First-principles data

Calculations on tetragonal PdMoTi4 (space group P4/mmm, tetragonal) with DFT-r2SCAN yield an E_form of -0.2 eV atom⁻¹.
Calculations on rhombohedral Ti2VP3O12 (space group R-3c, rhombohedral) with r2SCAN+U yield an E_form of -2.8 eV atom⁻¹.
Calculations on tetragonal TiGe2O4 (space group P4_2/mbc, tetragonal) with r2SCAN+U yield an E_form of -2.1 eV atom⁻¹.
Calculations on monoclinic Ga3Sr3Si (space group C2/m, monoclinic) with DFT-r2SCAN yield an E_form of -0.5 eV atom⁻¹.
Calculations on monoclinic VOF (vanadium(III) oxyfluoride) (space group P2/m, monoclinic) with r2SCAN+U yield an E_form of -2.8 eV atom⁻¹.
With DFT-r2SCAN, we obtain for YAgS2 (space group P2/m) an E_form of -1.6 eV atom⁻¹.
With DFT-r2SCAN, we obtain for In3Ga3As2Sb4 (space group P3m1) an E_form of -0.2 eV atom⁻¹.
Calculations on Sr2Sn(OH)8 (space group P21/c) with DFT-HSE06 yield an E_form of -1.6 eV atom⁻¹.
With r2SCAN+rVV10, we obtain for InAlNbTe5 (space group P21) (no spin) an E_form of -0.5 eV atom⁻¹.
With r2SCAN+rVV10, we obtain for triclinic C21H14INO2S (space group P-1, triclinic) an E_form of 0.0 eV atom⁻¹.
With DFT-r2SCAN, we obtain for orthorhombic TaHfN3 (space group Pnma, orthorhombic) an E_form of -1.5 eV atom⁻¹.
Calculations on hexagonal Nb7Li3O19 (space group P6_3, hexagonal) with DFT-HSE06 yield an E_form of -2.6 eV atom⁻¹.
With DFT-HSE06, we obtain for cubic Tl5LiO8 (space group F-43m, cubic) an E_form of -0.7 eV atom⁻¹.
With DFT-r2SCAN, we obtain for tetragonal FeDyC (space group P4_2/mmc, tetragonal) an E_form of -0.3 eV atom⁻¹.
Calculations on trigonal BeS2C2N2 (space group P3m1, trigonal) with r2SCAN+rVV10 yield an E_form of 0.1 eV atom⁻¹.
Calculations on orthorhombic PtNiRh6 (space group Cmmm, orthorhombic) with DFT (LDA) (remark: doubtful: it includes the strain energy of another functional's geometry) yield an E_form of 0.0 eV atom⁻¹.